Simulation summary

| formula | method | result |
|---|---|---|
| Pnma Co2Si(001) on P63mc AlN(11-20) | r2SCAN+rVV10 | shortest interatomic distance across the interface 1.82 Å; interface dipole (ID) 0.69 eV |
| Te$_2$O$_5$(001) covered by Nb$_2$B$_3$(010) | r2SCAN+rVV10 | shortest interatomic distance across the interface 1.92 Å; interface dipole (ID) -2.36 eV |
| C2/m TaTe2(20-1) on R-3m B6O(0001) | r2SCAN+rVV10 | shortest interatomic distance across the interface 2.32 Å; interface dipole (ID) 0.29 eV |
| Cu$_2$CdSnTe$_4$(001) covered by Cu$_2$O(110) | r2SCAN+rVV10 | shortest interatomic distance across the interface 1.95 Å |
| BaCu$_2$Se$_2$(101) covered by Au(110) | r2SCAN+rVV10 | shortest interatomic distance across the interface 2.56 Å; interface dipole (ID) 0.529 eV |
| La$_2$O$_2$Te(103) covered by Pt(110) | r2SCAN+rVV10 | shortest interatomic distance across the interface 2.08 Å; interface dipole (ID) 1.94 eV |
| Ba$_2$ZrS$_4$(001) covered by Mo$_2$C(111) | r2SCAN+rVV10 | shortest interatomic distance across the interface 2.45 Å; interface dipole (ID) 1.16 eV |
| SiO$_2$(110) [I$\bar{4}$2d] covered by HfSi(001) | r2SCAN+rVV10 | shortest interatomic distance across the interface 2.01 Å |
| P6/mmm LaCu2(0001) on C2/c Ta2O5(100) | r2SCAN+rVV10 | shortest interatomic distance across the interface 2.33 Å; interface dipole (ID) -1.70 eV |
| TlBr(110) covered by Bi(0001) | r2SCAN+rVV10 | shortest interatomic distance across the interface 3.41 Å; interface dipole (ID) -0.0962 eV |
| Na$_2$PtO$_2$(011) covered by IrSi(010) | r2SCAN+rVV10 | shortest interatomic distance across the interface 2.89 Å; interface dipole (ID) 2.72 eV |
| Ba$_2$ZrO$_4$(001) covered by HfN(100) | r2SCAN+rVV10 | shortest interatomic distance across the interface 2.01 Å; interface dipole (ID) 1.81 eV |
| Fm-3m Au(100) on R-3m NaN3(01-12) | r2SCAN+rVV10 | shortest interatomic distance across the interface 2.56 Å; interface dipole (ID) 0.995 eV |
| Rb$_2$Se(111) covered by Mg(0001) | r2SCAN+rVV10 | shortest interatomic distance across the interface 2.58 Å; interface dipole (ID) 1.73 eV |
| Pnma Pd3B(001) on I222 Ag2BaSnSe4(100) | r2SCAN+rVV10 | shortest interatomic distance across the interface 2.43 Å; interface dipole (ID) 0.0525 eV |
| SrMg$_2$As$_2$(0001) covered by PtSe$_2$(0001) | r2SCAN+rVV10 | shortest interatomic distance across the interface 2.80 Å; interface dipole (ID) 0.97 eV |
| BaSb$_2$O$_6$(11$\bar{2}$0) covered by PdCoO$_2$(01$\bar{1}$2) | r2SCAN+rVV10 | shortest interatomic distance across the interface 1.84 Å; interface dipole (ID) -0.41 eV |
| ZnTe(110) covered by Cu$_3$VS$_4$(110) | r2SCAN+rVV10 | shortest interatomic distance across the interface 2.37 Å |
| P6/mmm NbB2(10-11) on R-3 ZnGeO3(0001) | r2SCAN+rVV10 | shortest interatomic distance across the interface 2.09 Å; interface dipole (ID) 0.03 eV |
| I41/amd Mo2N(001) on C2/m Ga2O3(100) | r2SCAN+rVV10 | shortest interatomic distance across the interface 2.13 Å; interface dipole (ID) -0.124 eV |
| rhombohedral InSe(0001) covered by Ta(111) | r2SCAN+rVV10 | shortest interatomic distance across the interface 2.55 Å; interface dipole (ID) -1.33 eV |
| V$_2$MoO$_8$(010) covered by GaP(110) | r2SCAN+rVV10 | shortest interatomic distance across the interface 1.63 Å |
| P-43m Cu3NbS4(110) on I-42d CuGaS2(110) | r2SCAN+rVV10 | shortest interatomic distance across the interface 2.18 Å |
| Fm-3m TiN(100) on I4/mmm Ba2ZrS4(001) | r2SCAN+rVV10 | shortest interatomic distance across the interface 2.70 Å; interface dipole (ID) -0.337 eV |
| BaCu$_2$O$_2$(100) covered by Pa(110) | r2SCAN+rVV10 | shortest interatomic distance across the interface 2.19 Å; interface dipole (ID) 1.49 eV |
| Sc$_2$Si$_2$O$_7$(010) covered by VN(100) | r2SCAN+rVV10 | shortest interatomic distance across the interface 2.07 Å; interface dipole (ID) 0.35 eV |
| orthorhombic perovskite BaTiO$_3$(010) covered by Ru(0001) | r2SCAN+rVV10 | shortest interatomic distance across the interface 2.01 Å; interface dipole (ID) 1.50 eV |
| I4/mmm TiAl3(001) on Fd-3m ZnRh2O4(100) | r2SCAN+rVV10 | shortest interatomic distance across the interface 1.81 Å; interface dipole (ID) -0.690 eV |
| SrIn$_2$P$_2$(0001) covered by GeSb$_2$Te$_4$(0001) | r2SCAN+rVV10 | shortest interatomic distance across the interface 3.23 Å; interface dipole (ID) -0.0452 eV |
| Fe$_3$Al$_2$Si$_3$(001) covered by MoP(10$\bar{1}$1) | r2SCAN+rVV10 | shortest interatomic distance across the interface 2.12 Å; interface dipole (ID) -0.28 eV |
| Pm-3m NdZn(110) on I-42d CuAlTe2(110) | r2SCAN+rVV10 | shortest interatomic distance across the interface 2.41 Å; interface dipole (ID) -0.80 eV |
| I41md NbAs(001) on P6/mmm ScB2(10-11) | r2SCAN+rVV10 | shortest interatomic distance across the interface 2.15 Å |